Calculated properties

With r2SCAN, we obtain for Al3Hf2 (Fdd2, orthorhombic) a total DOS at the Fermi energy calculated with SOC of 0.45 per eV per atom and a cohesive energy per atom with spin-orbit coupling (SOC) of 5.05 eV per atom.
With HSE06, we obtain for C4H6N11NaO2 (C2/c, monoclinic) a theoretical bandgap of 4.15 eV.
With r2SCAN+rVV10, we obtain for C10H9N3O2S2 (P-1, triclinic) an electron effective mass at 10° from the a axis of 1.7 m₀ and a conduction-band effective mass at 16° from the normal to the (001) plane of 7.9 m₀.
Calculations on the Cd4Te3Se (010) surface (Pmm2, orthorhombic) (outermost layer CdTe, subsurface CdTe and CdTe, from the bulk band edges) with r2SCAN+rVV10 yield a surface ionization potential of 5.51 eV.